formula & symmetry & case & theory & result \\
\hline
GaCoMn$_2$N & C2/m, monoclinic & - & r2SCAN & density of states at the Fermi energy 0.32 per eV per atom \\
CrLaTeO$_6$ & P$\bar{3}$1c, trigonal & neutral vacant O site, O-rich growth conditions & r²SCAN+U & change in total magnetic moment 0.0 μB \\